We ran PBE on orthorhombic AgAuF7 [Imma, orthorhombic] and found that its conventional cell volume is 664.9 Å³ and its number of formula units Z is 4.

When B2 AuZn is calculated with AM05, the conventional cell volume is 30.41 Å³ and the number of atoms in the cell is 2.

We ran PBEsol on BaCaScNbO6 [F-43m] and found that its conventional cell volume (Z = 4) is 529.2 Å³.

We ran Tersoff (force field) on R8 Ge (remark: doubtful: it relaxed to a cell whose proportions differ from the given one's by over 8%) and found that its conventional cell volume (hexagonal axes, 24 atoms) is 496.1 Å³.

We ran SevenNet-0+D3(BJ) (machine-learned potential) on monoclinic Bi2InSbS2Te4 [Pm, monoclinic] and found that its conventional cell volume (10 atoms) is 293.9 Å³.

We ran MS0 on tetragonal HfTiN2O [I4mm, tetragonal] and found that its conventional cell volume (10 atoms) is 156.2 Å³ and its volume per atom is 15.62 Å³.

We ran r2SCAN+rVV10 on TlBiTe2 [R-3m] and found that its conventional cell volume (hexagonal axes, Z = 3) is 416.3 Å³.

When L21 HfNi2Sn is calculated with MACE-MPA-0 (machine-learned potential), the conventional cell volume is 246.1 Å³ and the number of atoms in the cell is 16.

We ran r2SCANh on monoclinic Ba3Ta2Se9 [P21/c, monoclinic] and found that its conventional cell volume is 1639 Å³ and its number of atoms in the cell is 56.

We ran PBEsol on cubic ordered Mg0.75Zn0.25S [P-43m, cubic] and found that its conventional cell volume is 173.6 Å³, its number of atoms in the cell is 8 and its volume per atom is 21.70 Å³.

When C40 WSi2 is calculated with PBE, the conventional cell volume (9 atoms) is 122.5 Å³ and the volume per atom is 13.62 Å³.

We ran r2SCAN on Cu2HfSe3 [C2/m] and found that its conventional cell volume (24 atoms) is 500.1 Å³.

When monoclinic InGaAs2 [Cm, monoclinic] is calculated with PBEsol+D3(BJ), the conventional cell volume is 393.6 Å³ and the number of formula units Z is 4.

When monoclinic Bi7SbSe12 [Pm, monoclinic] is calculated with PET-OMAD-S+D3(BJ) (machine-learned potential), the conventional cell volume is 513.3 Å³ and the number of atoms in the cell is 20.

When rhombohedral Ca2Mn5Co12 [R-3m, rhombohedral] is calculated with PBE, the conventional cell volume (hexagonal axes, 57 atoms) is 723.9 Å³.

We ran SevenNet-0+D3(BJ) (machine-learned potential) on hexagonal SnAs2O7 [P63/m, hexagonal] and found that its conventional cell volume (20 atoms) is 309.9 Å³.